Simulation summary

DFT (r2SCAN) predicts that Er6Ni5Si5I (P-6m2) has a unit cell volume of 319.6 Å³ and a number of formula units Z of 1.
r2SCAN+rVV10 gives strontium tin sulfide (SrSnS₃) (P6₃mc, no. 186) a volume of the unit cell of 253.6 Å³ and a number of atoms in the cell of 10.
DFT (r2SCAN) predicts that the W-Mo compound WMo (Cmmm, no. 65) has a cell volume V of 63.11 Å³ and a number of formula units Z of 2.
DFT (r2SCAN) gives C14 FeBe₂ a volume of the unit cell of 103.4 Å³, a number of formula units Z of 4 and a volume per atom of 8.620 Å³.
r2SCAN+rVV10 gives VReTe₂O₁₂ (P2₁, no. 4) a unit-cell volume (32 atoms) of 400.6 Å³.
N12 gives Ba₂Sr₂Sb₂O (I4/mmm, no. 139) a unit cell volume of 451.5 Å³ and a number of atoms in the cell of 14.
hybrid DFT (HSE06) gives InGa₃As₂Sb₂ (Cm, no. 8) a unit-cell volume (16 atoms) of 434.9 Å³.
GFN1-xTB (tight binding) gives gallium aluminum phosphide (Ga₂Al₅P₇) (R3m, no. 160) a cell volume (hexagonal axes, 42 atoms) of 911.5 Å³ and a volume per atom of 21.70 Å³.